URuB$_{4}$ (Cmmm, no. 65); PBE; site magnetic moment (max.): 0.69 μB; volume magnetization μ$_{0M}$: 0.00 T; absolute value of the spin polarization at E$_{F}$: 0.0 %; energy advantage of parallel spin alignment over the best alternative arrangement: -4 meV per magnetic atom
KCoO2 (I-42d); r2SCAN+U; site magnetic moment (max.): 2.74 μB; volume magnetization μ$_{0M}$: 0.00 T; energy advantage of parallel spin alignment over the best alternative arrangement: -305 meV per magnetic atom
BaLa$_{4}$Cu$_{5}$O$_{13}$ (P4/m, no. 83); r²SCAN; site magnetic moment (max.): 0.61 μB; volume magnetization μ$_{0M}$: 0.00 T; absolute value of the spin polarization at E$_{F}$: 0.0 %; energy advantage of parallel spin alignment over the best alternative arrangement: -77 meV per magnetic atom
Fe5O8 (P-1); r2SCAN+U; site magnetic moment (max.): 3.88 μB; volume magnetization μ$_{0M}$: 0.35 T; energy advantage of parallel spin alignment over the best alternative arrangement: -176 meV per magnetic atom
Na4MgFe2As4 (I-42m); r2SCAN+rVV10; site magnetic moment (max.): 3.27 μB; volume magnetization μ$_{0M}$: 0.00 T; energy advantage of parallel spin alignment over the best alternative arrangement: -367.9 meV per magnetic atom
LaSmSb (I4/mmm, no. 139); r²SCAN (remark: 4f moments left out); site magnetic moment (max.): 0.38 μB; volume magnetization μ$_{0M}$: 0.15 T; absolute value of the spin polarization at E$_{F}$: 6 %; energy advantage of parallel spin alignment over the best alternative arrangement: 10 meV per magnetic atom
Mn$_{4}$FeSb$_{5}$ (C2/m, no. 12); r²SCAN; site magnetic moment (max.): 3.84 μB; volume magnetization μ$_{0M}$: 0.95 T; absolute value of the spin polarization at E$_{F}$: 16 %; energy advantage of parallel spin alignment over the best alternative arrangement: 30 meV per magnetic atom
KSrCrF6 (I-4); r2SCAN+U (remark: the magnetic order is undecided); site magnetic moment (max.): 2.38 μB; volume magnetization μ$_{0M}$: 0.27 T; energy advantage of parallel spin alignment over the best alternative arrangement: 0.0 meV per magnetic atom